First-principles data

formula & system & method & bilayer binding energy [J m⁻²] \\
\hline
Sb2SSe2 & sheet, two layers, parallel, Se over Se & r2SCAN+D3(BJ) & 0.199 \\